monoclinic RbPaSe$_{2}$Cl (P2$_{1}$/m, no. 11) / r2SCAN+rVV10 / distance to the convex hull 45 meV/atom / atomization energy per atom 4.73 eV atom⁻¹ / ρ$_{calc}$ 4.97 g cm⁻³ / SOC-corrected formation energy -1.848 eV atom⁻¹
RaV2F6 (P-31m) / r2SCAN+U / distance to the convex hull 29 meV/atom / ρ$_{calc}$ 4.82 g cm⁻³ / SOC-corrected formation energy -3.345 eV atom⁻¹
monoclinic Sr$_{2}$MnTaO$_{6}$ (C2/m, no. 12) / r2SCAN+U / distance to the convex hull 0.0 meV/atom / ρ$_{calc}$ 6.70 g cm⁻³ / SOC-corrected formation energy -3.091 eV atom⁻¹
Bi2MgTe4 (R-3m) / r2SCAN+rVV10 / distance to the convex hull 9 meV/atom / atomization energy per atom 2.89 eV atom⁻¹ / ρ$_{calc}$ 6.94 g cm⁻³ / SOC-corrected formation energy -0.417 eV atom⁻¹